{"compound": "AlB2-type MgB2", "space_group": "P6/mmm", "system": "(10-11) surface, 10.6 Å film", "method": "HSE06", "remark": "doubtful: it includes the strain energy of another functional's geometry", "specific surface energy [J/m²]": 1.9}